Calculations on orthorhombic CsMgH3 with r²SCAN shifted to the HSE06 gap yield an index of refraction along a at a wavelength of 589 nm of 1.82, a n (E ∥ b, λ = 589 nm) of 1.84 and a nc(589 nm) of 1.82.

Calculations on sulfur on the nitrogen site in monoclinic LiN3 (lithium nitride) (C2/m) (Wyck. 4i, x/a = 0.38, y/b = 0, z/c = 0.26) with r²SCAN with HSE06 band edges (remark: further charges may be stable) yield a (+1/0) charge transition level above the VBM of 2.09 eV, a (+1/0) charge transition level below the CBM of 2.93 eV, a (0/−1) charge transition level above the VBM of 2.70 eV and a (0/−1) charge transition level below the CBM of 2.32 eV.